With r2SCAN+rVV10, we obtain for Rb$_3$Cd$_2$Br$_3$Cl$_4$ in Immm an E_above_hull of 35 meV per atom, an E$_{coh}$ of 2.96 eV/atom and a D$_{calc}$ of 3.77 g/cm^3.
Calculations on MnSiN$_2$ in Pna2$_1$ with r2SCAN yield an E_above_hull of 7 meV per atom, an E$_{coh}$ of 5.41 eV/atom and a D$_{calc}$ of 4.31 g/cm^3. Experiment gives it a density of 4.22 g/cm³ (β-NaFeO2 type, directly measured, not X-ray).
With r2SCAN, we obtain for Cu$_2$InGaSe$_4$ in I-42m an E_above_hull of 5 meV per atom, an E$_{coh}$ of 3.45 eV/atom and a D$_{calc}$ of 5.63 g/cm^3.
With r2SCAN, we obtain for Na$_3$Np$_3$HfS$_8$ in R-3m an E_above_hull of 16 meV per atom, an E$_{coh}$ of 5.00 eV/atom, a D$_{calc}$ of 5.43 g/cm^3 and a SOC-corrected formation energy of -1.842 eV/atom.
With r2SCAN+U+rVV10, we obtain for Cs$_2$MnVBr$_6$ in Fm-3m an E_above_hull of 47 meV per atom and a D$_{calc}$ of 4.63 g/cm^3.
With r2SCAN+rVV10, we obtain for C$_{12}$H$_{28}$N$_6$NiS$_2$ in P-1 an E_above_hull of 129 meV per atom, an E$_{coh}$ of 4.18 eV/atom and a D$_{calc}$ of 1.51 g/cm^3.
With r2SCAN, we obtain for RbK2Gd(AsO4)2 in P-3m1 an E_above_hull of 6 meV per atom, an E$_{coh}$ of 4.69 eV/atom and a D$_{calc}$ of 4.29 g/cm^3.
Calculations on hexagonal-diamond Ge with r2SCAN yield an E_above_hull of 16 meV per atom, an E$_{coh}$ of 3.86 eV/atom and a D$_{calc}$ of 5.28 g/cm^3. When Ge (Fd-3m) is measured, the cohesive energy is 377 kJ/mol, or 3.91 eV per atom (heat of atomization). When Ge (α, Fd-3m) is measured, the density is 5.32 g/cm³.
Calculations on Rb$_2$KPaSe$_4$ in P2/m with r2SCAN+rVV10 yield an E_above_hull of 27 meV per atom, an E$_{coh}$ of 4.10 eV/atom, a D$_{calc}$ of 4.71 g/cm^3 and a SOC-corrected formation energy of -1.578 eV/atom.
With r2SCAN, we obtain for MgAs$_2$O$_6$ in P-31m an E_above_hull of 0.0 meV per atom, an E$_{coh}$ of 4.49 eV/atom and a D$_{calc}$ of 5.00 g/cm^3.
Calculations on AgRuH2Cl8 in P-1 with r2SCAN+rVV10 yield an E_above_hull of 11 meV per atom, an E$_{coh}$ of 2.76 eV/atom and a D$_{calc}$ of 3.11 g/cm^3.
With r2SCAN+rVV10, we obtain for C6H18AsCl2NSi2 in P-1 an E_above_hull of 91 meV per atom, an E$_{coh}$ of 3.94 eV/atom and a D$_{calc}$ of 1.52 g/cm^3.
With r2SCAN+rVV10, we obtain for TlAgThSe3 in Cmcm an E_above_hull of 0.0 meV per atom, an E$_{coh}$ of 4.53 eV/atom, a D$_{calc}$ of 7.78 g/cm^3 and a SOC-corrected formation energy of -1.171 eV/atom.
With r2SCAN+rVV10, we obtain for C$_{49}$H$_{26}$ in P1 an E_above_hull of 345 meV per atom, an E$_{coh}$ of 5.61 eV/atom and a D$_{calc}$ of 1.38 g/cm^3.
Calculations on Cs$_2$KTl$_3$Br$_6$ in C2/m with r2SCAN+rVV10 yield an E_above_hull of 36 meV per atom, an E$_{coh}$ of 2.99 eV/atom, a D$_{calc}$ of 5.12 g/cm^3 and a SOC-corrected formation energy of -1.415 eV/atom.
With r2SCAN+rVV10, we obtain for NbOIBr$_2$ in C2 an E_above_hull of 0.0 meV per atom, an E$_{coh}$ of 4.26 eV/atom, a D$_{calc}$ of 4.75 g/cm^3 and a SOC-corrected formation energy of -1.447 eV/atom.